Calculated properties

When the interface of SiC with GaN is measured, the valence band offset is 1.02 eV (in size, on 6H-SiC, type-II). F-43m GaN(111)B on F-43m SiC(111)A, fit 4 was studied in r2SCAN+rVV10 with HSE06 band edges (remark: not checked against measurements), where its valence band offset ΔE_v (positive if lower in SiC) equals -1.27 eV.

P42/mnm MgSb2O6(100) on Imm2 SrSi6N8(100) was studied in r2SCAN+rVV10 with HSE06 band edges, where its valence band offset ΔE_v (positive if lower in SrSi6N8) equals -1.68 eV and its conduction band offset ΔE_c (positive if lower in SrSi6N8) equals -2.85 eV.

Within r2SCAN+rVV10 with HSE06 band edges, P42/nmc HfO2(101) on I-42d AgAlTe2(101) is found to have a valence band offset ΔE_v (positive if lower in AgAlTe2) of -2.97 eV and a conduction band offset ΔE_c (positive if lower in AgAlTe2) of 1.38 eV.

Within r2SCAN+rVV10 with dielectric-dependent hybrid r2SCAN band edges, P-4m2 AlGaAs2(001) [zincblende (100)] on I-42d ZnSiAs2(100), fit 4 (remark: not checked against measurements) is found to have a valence band offset ΔE_v (positive if lower in ZnSiAs2) of -0.18 eV and a conduction band offset ΔE_c (positive if lower in ZnSiAs2) of -0.09 eV.

Within r2SCAN+rVV10 with HSE06 band edges, trigonal BaZnO2(01-12)/tetragonal Ba3In2O6(001) is found to have a valence band offset ΔE_v (positive if lower in Ba3In2O6) of 0.31 eV and a conduction band offset ΔE_c (positive if lower in Ba3In2O6) of 2.17 eV.

Within r2SCAN+rVV10 with HSE06 band edges, rhombohedral LiRhO2(10-14)/cubic ZnSe(110) is found to have a valence band offset ΔE_v (positive if lower in ZnSe) of -0.0793 eV and a conduction band offset ΔE_c (positive if lower in ZnSe) of 0.962 eV.

cubic PrN(100)/cubic LiCl(100), lattice match 2 was studied in r2SCAN+rVV10 with HSE06 band edges (remark: 4f levels left out), where its valence band offset ΔE_v (positive if lower in LiCl) equals 4.44 eV and its conduction band offset ΔE_c (positive if lower in LiCl) equals -3.04 eV.

tetragonal HfO2(001)/scheelite-type CaZnF4(001) was studied in r2SCAN+rVV10 with HSE06 band edges, where its valence band offset ΔE_v (positive if lower in CaZnF4) equals 1.63 eV and its conduction band offset ΔE_c (positive if lower in CaZnF4) equals 0.11 eV.

P63mc BeO(11-20) on Cmce KO(110), fit 2 was studied in r2SCAN+rVV10 with HSE06 band edges, where its valence band offset ΔE_v (positive if lower in KO) equals -1.93 eV and its conduction band offset ΔE_c (positive if lower in KO) equals 3.43 eV.

Within r2SCAN+rVV10 with HSE06 band edges, orthorhombic MoO3(100)/cubic ScF3(110) is found to have a valence band offset ΔE_v (positive if lower in ScF3) of 1.78 eV and a conduction band offset ΔE_c (positive if lower in ScF3) of -3.80 eV.

Within r2SCAN+rVV10 with HSE06 band edges, tetragonal AgGaS2(101)/orthorhombic Ag3AsS4(010) is found to have a valence band offset ΔE_v (positive if lower in Ag3AsS4) of -0.12 eV and a conduction band offset ΔE_c (positive if lower in Ag3AsS4) of 0.56 eV.

tetragonal SrHCl(001)/ilmenite-type CaSnO3(01-12) was studied in r2SCAN+rVV10 with HSE06 band edges, where its valence band offset ΔE_v (positive if lower in CaSnO3) equals 0.98 eV and its conduction band offset ΔE_c (positive if lower in CaSnO3) equals 1.22 eV.